DFT results

EAM (force field) predicts that Al<sub>3</sub>NiTi<sub>2</sub> in Cmmm, #65 (remark: doubtful: it relaxed to a cell whose proportions differ from the given one's by over 8%) has a cell volume V (12 atoms) of 193.3 Å³.
Stillinger-Weber (force field) gives Hg<sub>6</sub>S<sub>4</sub>SeTe in P3m1, #156 a cell volume V (Z = 1) of 321.8 Å³.
PBEsol+D3(BJ) predicts that Ga2SeS in P-6m2 has a cell volume V of 175.4 Å³, a number of atoms in the cell of 8 and a volume per atom of 21.93 Å³.
DFT (PBEsol) gives Zr3TiMo4Ge4 in Pm a cell volume V of 200.4 Å³ and a number of formula units Z of 1.
optB86b-vdW predicts that AlPd<sub>3</sub> in Fm-3m, #225 has a cell volume V (16 atoms) of 234.7 Å³.
r2SCAN+U+rVV10 predicts that calcite-type vanadium(III) borate in R-3c, #167 has a cell volume V (hexagonal axes) of 267.9 Å³ and a number of formula units Z of 6.
DFT (PBEsol) predicts that Co<sub>2</sub>O in Pnnm, #58 has a cell volume V of 58.59 Å³ and a number of atoms in the cell of 6.
rVV10 gives BiPbTi<sub>2</sub>O<sub>6</sub> in R3, #146 a cell volume V (hexagonal axes, Z = 3) of 454.8 Å³ and a volume per atom of 15.16 Å³.
SevenNet-l3i5 (machine-learned potential) predicts that NbTaNa<sub>2</sub>O<sub>6</sub> in R3, #146 has a cell volume V (hexagonal axes) of 402.0 Å³, a number of formula units Z of 3 and a volume per atom of 13.40 Å³.
r2SCAN+rVV10 gives KAs<sub>2</sub>Te in C2/c, #15 a cell volume V of 2019 Å³, a number of formula units Z of 16 and a volume per atom of 31.54 Å³.
r2SCAN+U+rVV10 gives V<sub>2</sub>MgF<sub>12</sub> in R-3, #148 a cell volume V (hexagonal axes) of 2156 Å³ and a number of formula units Z of 12.
r2SCAN+rVV10 predicts that monoclinic Rb3KTh2Te6 in C2/m has a cell volume V of 980.4 Å³ and a number of formula units Z of 2.
rMS-RPBEl gives ZnAuY<sub>2</sub> in P4/mmm, #123 a cell volume V (4 atoms) of 92.27 Å³.
SevenNet-0+D3(BJ) (machine-learned potential) gives LuNbO4 in P21 a cell volume V (Z = 2) of 140.3 Å³.
HISS predicts that GaCaN in P4<sub>2</sub>/mmc, #131 has a cell volume V of 100.6 Å³ and a number of atoms in the cell of 6.
DFT (PBEsol) gives V<sub>2</sub>CaB<sub>6</sub> in Immm, #71 a cell volume V (18 atoms) of 171.3 Å³.